First-principles data

Within r2SCAN+rVV10, the 119Sn Mössbauer spectrum of monoclinic Sn₄PoSe₃ in Pm is found to have a mean isomer shift against CaSnO3 or SnO2 of 3.23 mm/s.

Within optB88-vdW, L12 TiAl3 in Pm-3m is found to have a lowest optical phonon at the zone centre (negative if imaginary) of 244.8 cm⁻¹.